First-principles data

formula	symmetry	case	functional	remark	result	expt.
CsCeCdSe3	Cmcm, No. 63	-	PBE0	-	calculated VBM–CBM gap 3.76 eV	band gap = 2.4 eV (orthorhombic)
Hf2N2Se	P63/mmc, No. 194	-	DFT-r2SCAN	-	lattice parameter a 3.616 Å; lattice parameter c 13.18 Å; calculated density 10.32 g/cm^3; average nearest-neighbor distance 2.283 Å; minimum Hf–neighbor distance d_min 2.131 Å	-
BaCuTeF	P4/nmm, No. 129	-	BLYP	-	enthalpy of formation -2.00 eV atom⁻¹	-
ordered GaAs0.5Sb0.5	Cm, No. 8	+1.5% uniaxial deformation along [100]	DFT-r2SCAN	-	mean atomic volume 25.9 Å^3/atom	-
WMoSe2S2	P-6m2, No. 187	-	r2SCAN+rVV10	-	electron DOS mass mde 1.5 m₀; NC (300 K) 4.8e+19 cm⁻³; E_CB2 − E_CB1 0.58 eV; effective mass (holes) 0.80 m₀; hole density-of-states effective mass 0.80 m₀; valence-band effective DOS at 300 K 1.8e+19 cm⁻³	-
Sc2AsSe	R-3m	-	r2SCAN+rVV10	-	calculated VBM–CBM gap 0.00 eV	-
BaIr2P2	I4/mmm, No. 139	-	DFT-r2SCAN	-	resistivity ρa at T = 300 K 36 μΩ cm; c-axis resistivity at 300 K 40 μΩ cm	-
SrCuTeF	P4/nmm, No. 129	Vac_{Te} defect	r2SCAN with HSE06 band edges	further charges may be stable	number of unpaired electrons per defect of charge +2 0.00; number of unpaired electrons per defect of charge 0 0.00; number of unpaired electrons per defect of charge -1 1; number of unpaired electrons per defect of charge -2 0.00	-
Ga4Sn2TeS	I-4, No. 82	-	DFT (LDA)	doubtful: it includes the strain energy of another functional's geometry	Ga2SnTe–Ga2SnS mixing energy (I-42d endmembers as reference) 10.80 meV atom⁻¹	-
Mg3FeCl8	C2/m, No. 12	-	r2SCAN+U+rVV10	-	electron DOS mass mde 23 m₀; NC (300 K) 2.8e+21 cm⁻³; energy distance to the next-lowest conduction band with the same spin orientation 0.20 eV; effective mass (holes) 37 m₀; effective hole mass in the layer plane 27 m₀; hole density-of-states effective mass 14 m₀	-
amorphous Al75Ba25 oxide	-	-	r2SCAN+rVV10	a learned potential made the glass	mass density (ρ) 3.798 g/cm^3; E-modulus 83.121 GPa; average number of nearest neighbors per cation 5.074; mean bond length 2.184 Å; formation energy per atom -3.247 eV atom⁻¹	-
RbUI4	C2/m, No. 12	-	r2SCAN+rVV10	-	magnetic moment 0.00 μB/atom	-
TaMoAs2	Imm2, No. 44	-	DFT-PBEsol	-	calculated VBM–CBM gap 0.00 eV	-
Ba2InAlO5	P63/mmc, No. 194	(0001) surface plane, BaO termination above Al, from the bulk band edges	DFT-r2SCAN	-	surface ionization potential 4.73 eV	-
C32H22F2N6NiS4	P-1, No. 2	-	r2SCAN + spin-orbit coupling	-	spin-orbit splitting energy Δ0 of the valence band 0.16 eV; hole-band spin splitting 0.00 meV; valence-band spin-splitting constant 0.00 eV Å; spin-splitting energy ΔE (CB) 0.00 meV; conduction-band spin-splitting coefficient α 0.00 eV Å	-
RbIn2UBr6	R3, No. 146	-	r2SCAN+U	-	U 5f PDOS per atom integrated over occupied states 3.2; U 5f-band center vs. VBM (occupied states) -0.10 eV; Br 4p PDOS per atom integrated over occupied states 5.4; Br 4p-band center vs. VBM (occupied states) -3.33 eV	-
SrAuP	P-6m2, No. 187	-	RPA@r2SCAN	-	enthalpy of formation -0.93 eV atom⁻¹	-
LiPt3B	P-62m, No. 189	-	DFT-r2SCAN	-	absorption cross section per unit volume of a small sphere in water from 400 to 700 nm 17 μm²/μm³; absorption cross section per unit volume of a small sphere in water from 700 to 1350 nm 4.4 μm²/μm³	-
Ac4RhO7	C2/m, No. 12	-	DFT-r2SCAN	-	magnetization 0.057 T; spin polarisation P(EF) -100 %	-
La6Pt5	C2/m, No. 12	-	DFT-r2SCAN	-	La–Pt nearest-neighbor distance 2.91 Å	-
K3CaHP2O8	C2/m, No. 12	-	DFT-r2SCAN	-	elastic modulus c46 -7.5 GPa	-
ZrNb3CrN5	R3m	-	PBEsol+DMFT	-	largest screened d-shell local moment in the paramagnetic phase 2.471 Bohr magnetons; largest instantaneous d-shell magnetic moment 2.800 Bohr magnetons	-
BaZnBe2(BO3)2F2	P-3, No. 147	evaluated at temperature T = 600 K	DFT-r2SCAN	-	median MFP of heat-carrying phonons 3.9 nm; v_median of heat-carrying phonons 2.9 km/s; median relaxation time of heat-carrying phonons 1.9 ps	-
Mn9Co4Ga11	C2/m, No. 12	-	DFT-r2SCAN	-	mean atomic volume 13.8 Å^3/atom	-
C10H14O2	P21/c	-	DFT-HSE06	-	calculated minimum direct band gap 4.40 eV; calculated SOC-corrected band gap 4.40 eV	-
Ti8VReOs2B12	P2/m, No. 10	-	DFT-PBEsol	-	mean atomic volume 9.8 Å^3/atom	-
Zn2Pb2SSe2Te	Amm2, No. 38	-	v2-sregTM	doubtful	directional harmonic mean hole mass ⟨1/mh*⟩⁻¹ 0.492 m₀	-
ScNb2O6	P21	+2% uniaxial strain along [100], other dimensions held	DFT-PBEsol	-	N(E) within ~0.4 eV of EF 0.406 states/eV per atom; strain energy 3.913 meV atom⁻¹; σ_uniaxial (tensile > 0) 5.813 GPa	-
Tl2AgPSe4	I-4, No. 82	-	r2SCAN+rVV10	-	E above hull 44 meV atom⁻¹; cohesive energy (E_coh) 3.06 eV atom⁻¹; calculated density 6.44 g/cm^3; formation energy E_f calculated with spin–orbit coupling (SOC) -0.240 eV atom⁻¹	-
β-Ge3N4	P63/m	at 600 K	DFT-r2SCAN	-	median heat-carrier speed in the least thermally conductive direction 2.7 km/s; median relaxation time of heat-carrying phonons along the lowest-κ direction 13 ps	-
BaCoOS	Cmcm, No. 63	-	DFT-r2SCAN	-	principal EFG component Vzz at the S site 5.69 ×10²¹ V/m²; S quadrupolar asymmetry parameter ηQ 0.94; S quadrupolar coupling magnitude 9.54 MHz; maximum sulfur nuclear quadrupole resonance (NQR) frequency 5.43 MHz	-
Mg4Si7O18	Cccm, No. 66	(101) surface plane	DFT-r2SCAN	-	surface energy γ 1.26 J/m²	-